Computed values

With DFT (r2SCAN), we obtain for a self-trapped hole polaron in LiNbO3-type ZnGeO3 a polaron stabilization energy of 0.29 eV, a height of the level above the top of the valence band of 1.07 eV and a strain energy of the distorted lattice of 0.78 eV. Calculations on an excess electron self-trapped as a small polaron in Ag2HgGeTe2S2 (C2) with r2SCAN+rVV10 (remark: no self-trapped carrier was found) yield a polaron stabilization energy of 0.00 eV. Calculations on a self-trapped hole polaron in CaAl4S7 (Pmn2_1) with DFT (r2SCAN) yield a polaron stabilization energy of 0.45 eV, a height of the level above the top of the valence band of 1.31 eV, a strain energy of the distorted lattice of 0.86 eV and a barrier height for site-to-site hopping of 0.31 eV. With DFT (r2SCAN), we obtain for an excess electron self-trapped as a small polaron in Mg2ZnP2 (P3m1) (remark: no self-trapped carrier was found) a polaron stabilization energy of 0.00 eV. With r2SCAN+rVV10, we obtain for a self-trapped hole polaron in ordered CdSe0.25S0.75 (R3m) (remark: no self-trapped carrier was found) a polaron stabilization energy of 0.00 eV. With r2SCAN+rVV10, we obtain for a self-trapped hole polaron in BaMgTe2 (Pnma) a polaron stabilization energy of 0.23 eV. Calculations on a self-trapped hole polaron in CuGaTeSe (Cc) with r2SCAN+rVV10 (remark: no self-trapped carrier was found) yield a polaron stabilization energy of 0.00 eV. Calculations on an excess electron self-trapped as a small polaron in CsSb(PO4)2 (P-3) with DFT (r2SCAN) yield a polaron stabilization energy of 1.34 eV, a depth of the level below the bottom of the conduction band of 2.92 eV, a strain energy of the distorted lattice of 1.58 eV and a barrier height for site-to-site hopping of 0.67 eV. With r2SCAN+rVV10, we obtain for an excess electron self-trapped as a small polaron in 1T-HfS2 (P-3m1) (remark: no self-trapped carrier was found) a polaron stabilization energy of 0.00 eV. With DFT (r2SCAN), we obtain for a self-trapped hole polaron in Na2BeB2O5 (C2/c) a polaron stabilization energy of 1.08 eV, a height of the level above the top of the valence band of 2.92 eV and a strain energy of the distorted lattice of 1.84 eV. Calculations on an excess electron self-trapped as a small polaron in anti-Ruddlesden–Popper Ca4Bi2O with r2SCAN+rVV10 (remark: no self-trapped carrier was found) yield a polaron stabilization energy of 0.00 eV. With DFT (r2SCAN), we obtain for an excess electron self-trapped as a small polaron in beta-SbO2 (remark: no self-trapped carrier was found) a polaron stabilization energy of 0.00 eV.